First-principles data

When monoclinic GdAgMg8Hg22Te32 [No. 8] is calculated with r2SCAN+rVV10, the volume is 34.5 Å³/atom.